compound; symmetry; system; theory; result
β-MoGe2; I4/mmm; +0.8% uniaxial strain along [110]; GGA-PBEsol; "electronic DOS in a window of about ±0.2 eV centered on the Fermi energy 0.228 states/eV per atom; average v_F 3.967 10⁵ m/s; strain energy E_s 1.016 meV per atom; uniaxial normal stress (compression negative) 2.897 GPa"
Pt3Ag2Cu2; C2/m; -; DFT-LDA; electronic DOS in a window of about ±0.2 eV centered on the Fermi energy 0.500 states/eV per atom
TbCuSb2; P4/nmm; (100) surface, thickness t = 8.6 Å; PBEsol+SOC; "electronic DOS in a window of about ±0.2 eV centered on the Fermi energy 2.149 states/eV per atom; max. atomic spin moment m_s 5.642 μ_B; highest atom-resolved orbital moment m_L in absolute value 1.815 μ_B"
Y2Cu2GeSn; P3m1; -; SCAN; electronic DOS in a window of about ±0.2 eV centered on the Fermi energy 0.155 states/eV per atom
V2ZnCu; P4mm; cell parameters taken from V2AuCu; rev-vdW-DF2; "electronic DOS in a window of about ±0.2 eV centered on the Fermi energy 1.036 states/eV per atom; average v_F 3.175 10⁵ m/s"
AgCuAl2; R3m; -; r2SCAN meta-GGA; "electronic DOS in a window of about ±0.2 eV centered on the Fermi energy 0.341 states/eV per atom; unscreened plasma energy averaged over polarisation directions 7.202 eV; ħω_p,ab 7.316 eV; c-axis Drude plasma frequency 6.971 eV; direction-averaged ρλ 9.887 10⁻¹⁶ Ω m²; basal-plane ρλ 9.284 10⁻¹⁶ Ω m²"
Zr4CN; I-4m2; cell parameters taken from Ti4CN; r2SCAN meta-GGA; "electronic DOS in a window of about ±0.2 eV centered on the Fermi energy 0.400 states/eV per atom; unscreened plasma energy averaged over polarisation directions 4.899 eV; ħω_p,ab 5.038 eV; c-axis Drude plasma frequency 4.608 eV; direction-averaged ρλ 11.58 10⁻¹⁶ Ω m²; basal-plane ρλ 10.37 10⁻¹⁶ Ω m²"
RbKNaAgF6; F-43m; -; r2SCAN meta-GGA; electronic DOS in a window of about ±0.2 eV centered on the Fermi energy 0.916 states/eV per atom
Y3Pd2; P4/mbm; -; MS-PBEl; electronic DOS in a window of about ±0.2 eV centered on the Fermi energy 0.797 states/eV per atom
WV2C3; Cm; -; optB88-vdW; electronic DOS in a window of about ±0.2 eV centered on the Fermi energy 0.842 states/eV per atom
ordered Ta0.5Nb0.5Mo; C2/m; -; r2SCAN+D3(BJ)-ATM+SOC; "electronic DOS in a window of about ±0.2 eV centered on the Fermi energy 0.675 states/eV per atom; average v_F 6.637 10⁵ m/s"
LaNiPdAs2; I-4m2; ε_biax = +0.5% in the (110) plane; GGA-PBEsol; "electronic DOS in a window of about ±0.2 eV centered on the Fermi energy 0.389 states/eV per atom; strain energy E_s 0.431 meV per atom; mean biaxial stress (tension positive) 0.769 GPa"